First-principles data

[HSE06] Rb₂PrHoO₄ in P2/m, #10 (remark: 4f levels left out): computed band gap Eg = 4.70 eV
[r2SCAN] bilayer ruthenate Ca₃Ru₂O₇, neutral V_{Ru}, Ru-rich: defect formation energy (no ionic relaxation) = 5.25 eV, ΔM_tot = 2 μ_B
[r2SCAN with spin–orbit coupling] YBi₂O₄Br in P4/mmm, #123: 900 K conductivity-to-relaxation-time ratio (undoped) = 0.00040 ×10¹⁸ per Ω m s
[r2SCAN] SrLa₃Cu₄O₁₀ in Pm, #6: Vzz at the Sr nucleus = 3.41 ×10²¹ V/m², EFG asymmetry parameter η at the Sr site = 0.67, Sr quadrupolar coupling magnitude = 25.1 MHz, highest nuclear quadrupole resonance frequency of strontium = 4.03 MHz